DFT (r2SCAN) gives niobium boride (Nb<sub>7</sub>B<sub>2</sub>) (space group Cmmm) a formation energy of -0.4 eV per atom.